First-principles data

Calculations on Al₃InAs₄ in #7 with vdW-DF3-opt2 yield a calculated band gap of 1.2 eV.
With r2SCAN+U, we obtain for NiLuO₂ in #141 a calculated band gap of 1.0 eV.
Calculations on CoTeI in #11 with HSE06 yield a calculated band gap of 1.0 eV.
Calculations on Mn₂Y₃Sb₃O₁₄ in #166 with HSE06 yield a calculated band gap of 2.5 eV.
With HSE06, we obtain for HgCu₂GeSTe₃ in #8 (remark: doubtful) a calculated band gap of 0.3 eV.
With HSE06, we obtain for YCaSbO in #129 a calculated band gap of 0.0 eV.
With evGW0@r2SCAN, we obtain for a sheet of SbSeCl in P63mc (3 layers) (remark: doubtful) a calculated band gap of 0.9 eV.
With HSE06, we obtain for VPt₂TeSe₅ in #8 a calculated band gap of 0.0 eV.
With TASK, we obtain for Cd4SSe2Te in P-4m2 (+1% uniaxial strain along [001]) a calculated band gap of 1.8 eV.
Calculations on MoScN₃ in #40 ((100) plane strained biaxially by +4.5%) with HSE06 yield a calculated band gap of 1.9 eV.
Calculations on Ca₃Al₂O₆ (tricalcium aluminate) in #148 with HSE06 yield a calculated band gap of 4.9 eV.
With r2SCAN+rVV10, we obtain for MoFeCs₂S₄ in #70 a calculated band gap of 0.2 eV.